Simulation summary

YSeF (yttrium fluoroselenide) [P2_1/m], p-type carriers / HSE06 + spin-orbit coupling / Seebeck coefficient S at T = 900 K and doping concentration 1e+18 cm⁻³: 605 μV/K / Seebeck coefficient S at T = 900 K and doping concentration 1e+19 cm⁻³: 408 μV/K / Seebeck coefficient S at T = 900 K and doping concentration 1e+20 cm⁻³: 218 μV/K / Seebeck coefficient S at T = 900 K and doping concentration 1e+21 cm⁻³: 79 μV/K
MnZn2Al [P4/mmm] / r2SCAN / Mn 3d orbital occupancy per atom: 5.9 / mean energy of the filled manganese 3d states measured from the Fermi level: -2.63 eV / Zn 3d orbital occupancy per atom: 9.9 / mean energy of the filled zinc 3d states measured from the Fermi level: -7.83 eV / Al 3p orbital occupancy per atom: 3.2 / mean energy of the filled aluminum 3p states measured from the Fermi level: -3.91 eV
MnSnSe4 [P2/m], at 300 K / r²SCAN+rVV10 / median group speed of heat-carrying modes in the direction of poorest heat conduction: 1.2 km s⁻¹ / median lifetime of the phonons responsible for heat conduction along the hardest heat-flow direction: 53 ps
Ti12InSn3 [Pmmm], neutral Ti monovacancy (site 3 of 5), 32-atom cell / r2SCAN / DOS within ~0.4 eV of E_F: 1.379 states/eV per atom
Hf3Sn [I4/mmm] / r2SCAN / absorptive part of the interband relative permittivity at 3 eV: 15 / absorptive part of the interband relative permittivity at 5 eV: 9.1
NaTl3Np3S8 [R-3m] / r²SCAN+rVV10 / ΔE_f: -1.35 eV per atom
K2AcUS4 [P2/m] / r²SCAN+rVV10 / m_h* (∥ b): 0.63 m0 / effective mass of holes at 2° to the a-axis: 24 m0
YAgTe2O8 [I-4], at 300 K / r2SCAN / frequency at which the normalised accumulated lattice thermal conductivity for 100 nm crystallites reaches 50%: 59 cm^-1 / frequency at which the normalised accumulated lattice thermal conductivity for 100 nm crystallites reaches 90%: 240 cm^-1
RhSi4 [P3_121] / r2SCAN / volume-normalised absorption cross-section of a small spherical particle in water over 400–700 nm: 7.1 μm²/μm³ / volume-normalised absorption cross-section of a small spherical particle in water over 700–1350 nm: 3.1 μm²/μm³
hexagonal Pt2B(10-10) on hexagonal AlN(10-10) / r²SCAN+rVV10 / shortest film–substrate distance: 1.43 Å / interfacial dipole shift: 1.17 eV
Cs2AgNbSe4 [Fddd] / r²SCAN+rVV10 shifted to the HSE06 gap / direct absorption onset at α = 1 μm⁻¹: 2.83 eV / theoretical absorption onset energy minus bandgap: 0.16 eV / direct absorption onset at α = 10 μm⁻¹: 3.07 eV / optical absorption coefficient for vertical transitions at a wavelength of 589 nm: 0.00 per μm / ideal solar cell efficiency for a 0.5 μm thick absorber with direct absorption only: 6.3 %
RbMnThS3 [Cmcm] / r²SCAN+rVV10 / theoretical bandgap: 0.00 eV
Sc8NSe3S3 [R-3m] / r2SCAN / reflectance (λ = 450 nm): 27 % / reflectance (λ = 550 nm): 47 % / reflectance (λ = 633 nm): 52 % / reflectance (λ = 650 nm): 53 %
W3Ru3Ir2 [Pmmm] / r2SCAN / bulk elastic modulus: 346 GPa
ordered In0.75Al0.25As0.25Sb0.75 [P3m1] / HSE06 / DOS within ~0.4 eV of E_F: 0.038 states/eV per atom
Hf4Pd3Pt [Pm] / r2SCAN / DOS at E_F with SOC: 0.65 per eV per atom
La2CoPd3As4 [P-4m2] / r2SCAN / maximum ρλ over the transport axes: 94.3 ×10⁻¹⁶ Ω m²
YAlTeO6 [P-31c], at 300 K / r2SCAN / phonon thermal conductivity (κ_ph): 12 W/m·K / κ_lat without phonon-isotope scattering: 12 W/m·K / lattice thermal conductivity of a polycrystal with 100 nm grains: 7.3 W/m·K / thermal diffusivity due to phonons: 4.7 mm²/s / C_V/V: 2.47 MJ/(m³ K) / heat-capacity-weighted anharmonic linewidth-to-frequency ratio in percent: 0.90
MnCr(PO4)2 [P2_1/m] / r²SCAN+U / magnetization M: 0.00 Bohr magnetons per atom
InAl2As3 [Cc] / r2SCAN / refractive index for light polarized at θ = 39° from z and φ = 180° from x: 3.021 / n_b: 3.035 / refractive index for light polarized at θ = 51° from z and φ = 0° from x: 3.046
ordered SrAu3In0.5Ga0.5 [C2/m] / r2SCAN / DOS at E_F with SOC: 0.38 per eV per atom
Sn0.54In0.46O1.77 glass / r²SCAN+rVV10 (remark: a learned potential made the glass) / material density: 6.73 g/cc
Ni4PtAl5 [P4/mmm] / PBEsol / softest optical mode frequency at q = 0 (negative if unstable): 69.82 cm^-1
Mg2RhBi [P4/mmm] / r2SCAN / absorptive part of the interband relative permittivity at 0.5 eV: 62 / absorptive part of the interband relative permittivity at 0.75 eV: 38 / absorptive part of the interband relative permittivity at 1 eV: 22 / absorptive part of the interband relative permittivity at 1.25 eV: 17 / absorptive part of the interband relative permittivity at 1.5 eV: 16 / absorptive part of the interband relative permittivity at 2 eV: 11
Li8N2Se [I4_1md], Fe on the Li site, site 4a at 0 0 0.42 / r²SCAN with HSE06 band edges / charge-state transition level (3+/2+) referenced to the VBM: 0.41 eV / charge-state transition level (3+/2+) under the CBM: 2.59 eV / charge-state transition level (2+/+) referenced to the VBM: 0.84 eV / charge-state transition level (2+/+) under the CBM: 2.16 eV / charge-state transition level (+/0) referenced to the VBM: 1.62 eV / charge-state transition level (+/0) under the CBM: 1.38 eV
leucophanite (NaCaBeSi2O6F) / r2SCAN / average Bader charge of Na: 0.90 e / average Bader charge of Ca: 1.66 e / average Bader charge of Be: 1.77 e / average Bader charge of Si: 3.32 e / average Bader charge of O: -1.68 e / average Bader charge of F: -0.91 e
L12 scandium trialuminide [Pm-3m], aluminum 2p core state, reference: aluminium, in space group 225 / r2SCAN / core-electron binding energy (CEBE) measured from the Fermi level: 72.39 eV / core-electron binding energy shift (ΔCEBE): -0.31 eV / initial-state term of the binding energy shift ΔE_B: -0.32 eV / final-state relaxation component of ΔBE: 0.02 eV
C15 ZrCo2 [Fd-3m], +1.5% biaxial strain in the (001) plane, other dimensions held / PBEsol (remark: without LO-TO splitting) / highest phonon wavenumber at q = 0 (without LO–TO splitting): 290 cm^-1
ordered Na0.5Li0.5TaS2 [P-3m1] / r²SCAN+D3(BJ) / conduction-band effective mass: 0.52 m0
BaMnRuO6 [P312] / r²SCAN+U (remark: has imaginary modes; may be too low, without LO-TO splitting) / upper limit of the phonon spectrum: 713 cm^-1
ScTiSbO6 [P-31c], at 600 K / r2SCAN / third-order force as a percentage of the second-order force for classical thermal displacements: 19 / 4ph percentage of the scattering rate of heat-carrying modes: 8 / 100 × κ_C/(κ_P + κ_C): 19
BaNiAuP [P4/nmm], (101) surface, 3.7 Å film / r²SCAN+SOC / theoretical minimum direct energy gap: 0.454 eV